{"compound": "Cu₂PdTe₄", "space_group": "Imma", "method": "r2SCAN", "Re(ε) at 633 nm": -5.8, "optical dielectric constant (imaginary part, 633 nm)": 14}
{"compound": "Y₃Ni₄", "space_group": "Immm", "method": "r2SCAN", "Re(ε) at 633 nm": -5.0, "optical dielectric constant (imaginary part, 633 nm)": 25}
{"compound": "Sr2Y2Ge2O", "space_group": "I4/mmm", "method": "r2SCAN", "Re(ε) at 633 nm": 5.6, "optical dielectric constant (imaginary part, 633 nm)": 12}
{"compound": "SrYbCd₂Bi₄", "space_group": "I4mm", "method": "r2SCAN+rVV10", "Re(ε) at 633 nm": 10, "optical dielectric constant (imaginary part, 633 nm)": 17}
{"compound": "Rh", "space_group": "Cmcm", "method": "r2SCAN", "Re(ε) at 633 nm": -31, "optical dielectric constant (imaginary part, 633 nm)": 39}
{"compound": "CoRhGa₂", "space_group": "Fm3̄m", "method": "r2SCAN", "Re(ε) at 633 nm": -4.5, "optical dielectric constant (imaginary part, 633 nm)": 20}
{"compound": "CaRh₃GaSi", "space_group": "P6̄m2", "method": "r2SCAN", "Re(ε) at 633 nm": -5.9, "optical dielectric constant (imaginary part, 633 nm)": 14}
{"compound": "CaPdAu₂Ga₄", "space_group": "R3̄m", "method": "r2SCAN", "Re(ε) at 633 nm": -13, "optical dielectric constant (imaginary part, 633 nm)": 27}